First-principles data

Q: What does r2SCAN meta-GGA give for InCuAu2 (space group P4/mmm, No. 123)?
A: The refractive index at 589 nm is 1.656 and the extinction coefficient at 193 nm is 1.611.

Task: estimate the r2SCAN shifted to the HSE06 gap result for Mo2Cs3O7Br (space group P63/mmc, No. 194).
Answer: refractive index at 589 nm (across c) 1.89 and refractive index at 589 nm (along c) 1.81

Task: estimate the r2SCAN shifted to the HSE06 gap result for Cs2Pu3O14Se2 (space group P-1, No. 2).
Answer: refractive index at 589 nm (at 9° from c) 1.88, refractive index at 589 nm (at 48° from b) 1.94 and refractive index at 589 nm (at 25° from a) 2.00

Q: What does r2SCAN shifted to the HSE06 gap give for Ag3LaS3 (space group R-3, No. 148)?
A: The refractive index at 589 nm (across c) is 2.80 and the refractive index at 589 nm (along c) is 2.87.

Q: What does r2SCAN shifted to the HSE06 gap give for AlBiTeO6 (space group P-31c, No. 163)?
A: The refractive index at 589 nm (across c) is 2.10 and the refractive index at 589 nm (along c) is 2.12.

Q: What does r2SCAN shifted to the HSE06 gap give for CdGeTeO6 (space group P-31c, No. 163)?
A: The refractive index at 589 nm (across c) is 1.95 and the refractive index at 589 nm (along c) is 1.89.

Q: What does r2SCAN+rVV10 shifted to the HSE06 gap give for In4KI5 (space group I4/m, No. 87)?
A: The refractive index at 589 nm (across c) is 2.85 and the refractive index at 589 nm (along c) is 3.08.

Q: What does r2SCAN+rVV10 shifted to the HSE06 gap give for UAcPb2S6 (space group R3, No. 146)?
A: The refractive index at 589 nm (across c) is 3.03 and the refractive index at 589 nm (along c) is 2.88.

Task: estimate the r2SCAN+rVV10 shifted to the HSE06 gap result for C16H12CoN2O4 (space group Cc).
Answer: refractive index at 589 nm (at 11° from a) 1.68, refractive index at 589 nm (along b) 1.82 and refractive index at 589 nm (at 28° from c) 2.05

Task: estimate the r2SCAN+rVV10 shifted to the HSE06 gap result for PdCs2Br4 (space group P4/mmm, No. 123).
Answer: refractive index at 589 nm (across c) 1.91 and refractive index at 589 nm (along c) 1.65

Q: What does r2SCAN+rVV10 shifted to the HSE06 gap give for C14H18BrNO3S (space group P-1, No. 2)?
A: The refractive index at 589 nm (at 36° from c) is 1.63, the refractive index at 589 nm (at 43° from b) is 1.77 and the refractive index at 589 nm (at 28° from a) is 1.81.

Q: What does r2SCAN+rVV10 shifted to the HSE06 gap give for C12H34N2Nd2O26P4 (space group P-1)?
A: The refractive index at 589 nm (at 37° from a) is 1.56, the refractive index at 589 nm (at 33° from c) is 1.60 and the refractive index at 589 nm (at 47° from b) is 1.62.

Q: What does r2SCAN shifted to the HSE06 gap give for NpGaKO5 (space group C2/c, No. 15)?
A: The refractive index at 589 nm (along a) is 2.00, the refractive index at 589 nm (along b) is 2.01 and the refractive index at 589 nm (perpendicular to the ab plane) is 2.04.

Q: What does r2SCAN shifted to the HSE06 gap give for Fe3CaN3 (space group P21/m, No. 11)?
A: The refractive index at 589 nm (at 57° from a) is 3.35, the refractive index at 589 nm (at 30° from c) is 3.75 and the refractive index at 589 nm (at 20° from b) is 4.69.

Q: What does r2SCAN+U shifted to the HSE06 gap give for V3Fe2CuO12 (space group P-1, No. 2)?
A: The refractive index at 589 nm (at 20° from c) is 2.21, the refractive index at 589 nm (at 44° from a) is 2.74 and the refractive index at 589 nm (at 44° from b) is 3.35.

Q: What does r2SCAN shifted to the HSE06 gap + spin-orbit coupling give for InCuAt4 (space group I-4, No. 82)?
A: The refractive index at 589 nm (across c) is 3.00 and the refractive index at 589 nm (along c) is 3.15.

Task: estimate the r2SCAN shifted to the HSE06 gap result for BaAg2Hg2O4 (space group P4/nbm).
Answer: refractive index at 589 nm (across c) 2.58 and refractive index at 589 nm (along c) 2.35

Q: What does r2SCAN shifted to the HSE06 gap + spin-orbit coupling give for NaH2I (space group Pmmn)?
A: The refractive index at 589 nm (along a) is 1.70, the refractive index at 589 nm (along b) is 1.72 and the refractive index at 589 nm (along c) is 1.65.

Task: estimate the r2SCAN+rVV10 shifted to the HSE06 gap result for TlAsO3 (space group P-31c, No. 163).
Answer: refractive index at 589 nm (across c) 2.16 and refractive index at 589 nm (along c) 2.18

Task: estimate the r2SCAN shifted to the HSE06 gap result for B2AsP (space group I-42d, No. 122).
Answer: refractive index at 589 nm (across c) 3.08 and refractive index at 589 nm (along c) 3.07

Task: estimate the r2SCAN shifted to the HSE06 gap result for PdNaKH4 (space group I-4m2, No. 119).
Answer: refractive index at 589 nm (across c) 1.85 and refractive index at 589 nm (along c) 1.83

Task: estimate the r2SCAN+U shifted to the HSE06 gap result for CdIn2UCl8 (space group P2/m).
Answer: refractive index at 589 nm (at 40° from a) 1.89, refractive index at 589 nm (along b) 1.95 and refractive index at 589 nm (at 43° from c) 2.00

Q: What does r2SCAN+U shifted to the HSE06 gap give for In2FeLi3O6 (space group C2/m, No. 12)?
A: The refractive index at 589 nm (perpendicular to the ab plane) is 1.94, the refractive index at 589 nm (along a) is 2.03 and the refractive index at 589 nm (along b) is 2.04.

Task: estimate the r2SCAN shifted to the HSE06 gap result for Nb2ScK3O8 (space group P-3m1, No. 164).
Answer: refractive index at 589 nm (across c) 1.82 and refractive index at 589 nm (along c) 1.90

Q: What does r2SCAN shifted to the HSE06 gap give for MgAcLiSe3 (space group P21/m, No. 11)?
A: The refractive index at 589 nm (at 52° from a) is 2.52, the refractive index at 589 nm (at 36° from c) is 2.59 and the refractive index at 589 nm (along b) is 2.61.

Q: What does r2SCAN+rVV10 shifted to the HSE06 gap give for Zn2BaRb2Se4 (space group C2/m, No. 12)?
A: The refractive index at 589 nm (at 4° from c) is 2.26, the refractive index at 589 nm (nearly perpendicular to the bc plane) is 2.30 and the refractive index at 589 nm (along b) is 2.31.

Q: What does r2SCAN shifted to the HSE06 gap give for MgCaSe2 (space group R-3m, No. 166)?
A: The refractive index at 589 nm (across c) is 2.48 and the refractive index at 589 nm (along c) is 2.49.

Q: What does r2SCAN shifted to the HSE06 gap + spin-orbit coupling give for Ba2MgUS6 (space group P21/c)?
A: The refractive index at 589 nm (at 12° from c) is 2.86, the refractive index at 589 nm (along b) is 2.88 and the refractive index at 589 nm (at 23° from a) is 2.94.

Task: estimate the r2SCAN+rVV10 shifted to the HSE06 gap result for B6H10 (space group Cmc21, No. 36).
Answer: refractive index at 589 nm (along a) 1.79, refractive index at 589 nm (along b) 1.75 and refractive index at 589 nm (along c) 1.71

Q: What does r2SCAN shifted to the HSE06 gap give for Eu2CaTeO6 (space group R-3, No. 148)?
A: The refractive index at 589 nm (across c) is 2.50 and the refractive index at 589 nm (along c) is 2.46.

Q: What does r2SCAN+rVV10 shifted to the HSE06 gap give for Ag3ZrCl7 (space group Cm)?
A: The refractive index at 589 nm (along b) is 1.97, the refractive index at 589 nm (along a) is 1.99 and the refractive index at 589 nm (perpendicular to the ab plane) is 1.99.

Task: estimate the r2SCAN shifted to the HSE06 gap result for Re2MgBa2N6 (space group R-3m, No. 166).
Answer: refractive index at 589 nm (across c) 2.58 and refractive index at 589 nm (along c) 2.27